Calculated properties

- IrH2F6 in P2_1/c: r2SCAN+rVV10 shifted to the HSE06 gap computed onset above band gap 0.00 eV, direct absorption at 589 nm 0.00 per μm, efficiency of an ideal solar cell 0.5 μm thick by direct absorption 8.7 %
- ScPt7Ge2 in I4/mmm: isotropic Eliashberg theory in r2SCAN superconducting temperature by isotropic Eliashberg theory in r2SCAN 0.0 K